DFT results

Na3LiPu2Te6 (C2/m) by r²SCAN+rVV10 => field gradient Vzz (Li) 0.008 ×10²¹ V/m², field gradient's asymmetry (Li) 0.28, quadrupole coupling size (Li) 0.0080 MHz, highest NQR line (Li) 0.004 MHz
Lu3(SeO3)4F (P63) by r²SCAN => energy above hull 0.0 meV/atom, cohesive energy 5.08 eV/atom, density 5.82 g/cm³
AgPtF6 (C2/c, #15) by r²SCAN => energy above hull 8 meV/atom, cohesive energy 3.20 eV/atom, density 6.41 g/cm³, formation energy with spin-orbit coupling -1.492 eV/atom
Hg(AsF6)F (P2_1/c, #14) by r²SCAN+rVV10 => formation energy -2.1 eV/atom
K2NiF4-type calcium orthogermanate, Li_Ca center by DD-RSH-CAM (remark: further charges may be stable) => transition level above valence band (+1/-1) 1.77 eV, transition level below conduction band (+1/-1) 4.88 eV
Sr6ScGa(BO3)6 (R-3, #148), hole transport by r²SCAN + SOC (remark: The holes are so heavy that they may hop rather than move in bands, which the calculation assumes) => highest power factor over relaxation time (300 K) 6.0 ×10¹⁰ W/(m K² s), highest power factor over relaxation time (600 K) 6.1 ×10¹⁰ W/(m K² s), highest power factor over relaxation time (900 K) 5.6 ×10¹⁰ W/(m K² s)
ilmenite-type zinc metasilicate(11-23), top layer Zn, then 2 O, from the bulk band edges by HSE06 => surface electron affinity 1.8 eV
Sr2NiRhO5 (Cc, #9) by r²SCAN+U => mean Bader basin volume (Sr) 15.5 Å³, mean Bader basin volume (Ni) 10.1 Å³, mean Bader basin volume (Rh) 12.0 Å³, mean Bader basin volume (O) 12.7 Å³
C4H2N5NaO (P21/c) by r²SCAN+rVV10 => field gradient Vzz (Na) 0.48 ×10²¹ V/m², field gradient's asymmetry (Na) 0.59, quadrupole coupling size (Na) 1.20 MHz, highest NQR line (Na) 0.633 MHz, field gradient Vzz (O) -13.1 ×10²¹ V/m², field gradient's asymmetry (O) 0.81
GaSn2 (C2/m, #12) by r²SCAN => field gradient Vzz (Ga) 4.75 ×10²¹ V/m², field gradient's asymmetry (Ga) 0.24, quadrupole coupling size (Ga) 19.6 MHz, highest NQR line (Ga) 9.91 MHz, field gradient Vzz (Sn) 5.55 ×10²¹ V/m², field gradient's asymmetry (Sn) 0.54
RhAl (rhodium aluminide) (Cmme, #67) by r²SCAN+SOC => calculated band gap 0.0 eV
TaNi6Cd (P4/mmm, #123), (001) in-plane biaxial strain of -3% by r²SCAN => density of states within about 0.2 eV of the Fermi level 0.715 states/eV per atom, energy relative to the unstrained cell 18.66 meV/atom, mean in-plane stress, positive in tension -8.507 GPa